formula & symmetry & theory & result \\
\hline
triclinic C$_{6}$H$_{24}$Ba$_{2}$N$_{2}$NiO$_{24}$ & P-1, no. 2 & HSE06 & calculated monolayer band gap 5.02 eV \\
monoclinic bismuth magnesium telluride (Bi$_{2}$MgTe$_{4}$) & C2/m, no. 12 & r2SCAN+rVV10 & calculated E$_{g}$ 1.16 eV \\
trigonal barium neptunium titanium oxide (Ba$_{3}$NpTi$_{2}$O$_{9}$) & P-3m1, no. 164 & r²SCAN & magnitude of the spin contribution to the neptunium magnetic moment in the presence of SOC 2.36 μB \\
film of HgCdTe$_{2}$(001) [P-4m2] [zincblende (100)] on PbTe(100) [Fm-3m] & - & r2SCAN+rVV10 & work of separation 0.46 J/m2; shortest nearest-neighbor distance across the interface 3.36 angstrom; interfacial dipole shift -0.10 eV \\